r²SCAN run on rhombohedral Rb2YZn3F12 in R-3m finished: interband ε2 (0.5 eV) = 12, interband ε2 (0.75 eV) = 1.4, interband ε2 (1 eV) = 0.32, interband ε2 (1.25 eV) = 0.21, interband ε2 (1.5 eV) = 0.15, interband ε2 (2 eV) = 0.36
r2SCAN+rVV10 run on trigonal YSb4Te7 in P-3m1 finished: states at Fermi level with spin-orbit coupling = 0.34 per eV per atom
r2SCAN+rVV10 with HSE06 band edges run on GaS on SnS finished: electron barrier from the lower sheet into the upper = -0.565 eV
r²SCAN run on orthorhombic UB2C finished: states at the Fermi level = 0.43 per eV per atom
PET-OMAD-S (machine-learned potential) run on tetragonal ZnSnSb2 in I-42d finished: lowest optical phonon at the zone centre (negative if imaginary) = 39.77 cm⁻¹
r²SCAN run on cubic SrIn5 in F-43m finished: Drude plasma energy (mean over directions) = 6.292 eV, resistivity times mean free path, ρλ (mean over directions) = 11.07 10⁻¹⁶ Ω m²
r2SCAN+rVV10 run on monoclinic TiGeSe6 in C2/m finished: gap slope with pressure = -30.7 meV/GPa, computed gap slope with log volume = 0.78 eV, computed least direct gap slope with log volume = 1.85 eV, hydrostatic bulk modulus = 25.4 GPa
r²SCAN run on orthorhombic Ta5VRu6 in Immm finished: log moment slope with log volume = 5.42, hydrostatic bulk modulus = 255 GPa
PBEsol run on pyrophanite (TiMnO3) in R-3 (remark: not the ground state) finished: lowest optical phonon at the zone centre (negative if imaginary) = 157.7 cm⁻¹
r²SCAN run on trigonal NiVTe2 in P-3m1 finished: net moment = 0.00 μB/atom
HSE06 run on orthorhombic ScCrCo2Sb2 in Pmn2_1 finished: computed band gap = 0.00 eV
GFN1-xTB (tight binding) run on trigonal GeSi5 in P-3m1, ε_[0001] = -1%, uniaxial finished: volume = 22.2 Å³/atom
r²SCAN run on CaAg4Sb2 in R-3m finished: mean interband ε2 from 800 to 2500 nm = 4.2
r²SCAN run on NaMnTiS3 in P-1 finished: energy above hull = 91 meV/atom, cohesive energy = 4.32 eV/atom, density = 3.11 g/cm³
r2SCAN with HSE06 band edges run on tetragonal BaSr2F6 in I4/mmm, lanthanum dopant on a strontium site, at the chemical potential limit most favorable to the defect (remark: further charges may be stable) finished: formation energy with Fermi level in mid gap = -2.90 eV
r2SCAN+rVV10 run on double perovskite K2NaAlH6 finished: net moment = 0.00 μB/atom
r²SCAN run on rhombohedral TaBe3 in R-3m finished: absorption of a small sphere in water (400 to 700 nm) = 13 μm²/μm³, absorption of a small sphere in water (700 to 1350 nm) = 4.7 μm²/μm³
r2SCAN+D3(BJ) run on trigonal PdTeSe in P-3m1, 4/4 SL finished: computed band gap = 0.00 eV
r2SCAN+rVV10 run on AlAs (110) (F-43m)/AgAlTe2 (101) (I-42d) finished: work of separation = 0.61 J/m², shortest distance across = 2.46 Å, interface dipole = 0.05 eV
rev-vdW-DF2 run on monoclinic WVS4 in Cm finished: density of states within about 0.2 eV of the Fermi level = 0.507 states/eV per atom
r²SCAN run on monoclinic Y5NbN6 in C2/m finished: absorption of a small sphere in water (400 to 700 nm) = 12 μm²/μm³, absorption of a small sphere in water (700 to 1350 nm) = 25 μm²/μm³
HISS run on cubic TiGe in P2_13 finished: lowest optical phonon at the zone centre (negative if imaginary) = -32.61 cm⁻¹
HSE06 run on α-Al2O3 in R-3c, C on O's site next to Ga on Al's site finished: net spin moment (charge 0) = 2 μB
r2SCAN+D4 run on rhombohedral B13AsSe14 in R3, nonmagnetic calculation finished: volume = 17.1 Å³/atom
r2SCAN with HSE06 band edges run on antifluorite Mg2C, erbium dopant on a magnesium site, at the chemical potential limit most favorable to the defect finished: formation energy with Fermi level in mid gap = 0.56 eV
r²SCAN run on Zr2Ir6B in P4/mmm finished: volume = 14.7 Å³/atom
SCAN+rVV10 run on monoclinic MgSe2 in C2/m finished: energy of formation = -0.86 eV/atom
LDA run on rhombohedral AgF2H in R-3m, -1% (0001) biaxial strain finished: mean electron mass = 0.54 m_e
r²SCAN run on hexagonal NaCaIn4 in P-6m2 finished: density = 5.41 g/cm³, energy above competing phases = -2 meV/atom, cohesive energy = 2.55 eV/atom, states at Fermi level = 0.38 per eV per atom
r2SCAN+SOC run on orthorhombic AuAgSn in Imm2 finished: volume = 21.6 Å³/atom
r²SCAN run on Y2PdAu in P21/m, (001) surface, ending in Y over Au finished: outer atoms move out from slab middle (Y) = -0.20 Å
r2SCAN+rVV10 run on amorphous Ta-Ti-Nb-Si-O (cation ratio Ta:Ti:Nb:Si = 53:28:11:8) (remark: a learned potential made the glass; this method failed its lab check; its conductivities tend to be low) finished: Allen-Feldman thermal conductivity at 300 K = 0.770 W/(m K), thermal diffusivity at 300 K = 0.340 mm²/s